Calculated properties

the Mg-Rh-Cu compound Mg$_{4}$RhCu [I422] was studied in GGA-PBEsol, where its unit-cell volume equals 213.9 Å³ and its number of atoms in the cell equals 12.
Within GGA-PBEsol, ZrSi$_{2}$C$_{3}$ [Pmm2] is found to have a unit-cell volume (12 atoms) of 145.8 Å³ and a volume per atom of 12.15 Å³.
Cd$_{5}$Zn$_{7}$Se$_{8}$S$_{4}$ [P1] was studied in r²SCAN, where its unit-cell volume (Z = 1) equals 575.5 Å³ and its volume per atom equals 23.98 Å³.
InPSe2S2 [P-1] was studied in r2SCAN+rVV10, where its unit-cell volume equals 296.2 Å³ and its number of atoms in the cell equals 12.
CuAlCl$_{4}$ (copper aluminum chloride) [P2/m] was studied in PET-OMAD-S+D3(BJ) (machine-learned potential), where its unit-cell volume equals 116.0 Å³ and its number of atoms in the cell equals 6.
Within PBE+U, LiCrTiO4 [Imma] is found to have a unit-cell volume (Z = 4) of 298.8 Å³.
CaSn2Se3 [P-3m1] was studied in MS0, where its unit-cell volume (6 atoms) equals 164.4 Å³.
zircon-type DyVO$_{4}$ was studied in HSE06+D3, where its unit-cell volume equals 310.6 Å³ and its number of atoms in the cell equals 24.
Within TM, PdAl2 [Fm-3m] is found to have a unit-cell volume of 203.4 Å³ and a number of formula units Z of 4.
BiTe$_{3}$ (bismuth telluride) [P4/mmm] was studied in LDA, where its unit-cell volume equals 124.5 Å³ and its number of formula units Z equals 1.
Within PET-OMat-S (machine-learned potential), the Mn-Co-Sn compound Mn$_{3}$Co$_{4}$Sn$_{2}$ [P-3m1] is found to have a unit-cell volume of 121.5 Å³, a number of formula units Z of 1 and a volume per atom of 13.50 Å³.
Rh3Sn [P63/mmc] was studied in MACE-MPA-0 (machine-learned potential), where its unit-cell volume equals 123.5 Å³ and its number of formula units Z equals 2.